r²SCAN+rVV10 predicts that Ni5GeS2 (space group I4/mmm) has a layer strain when freed of 0.0 %, a layer spacing in the crystal of 8.56 Å and a shortest contact between layers of 3.50 Å.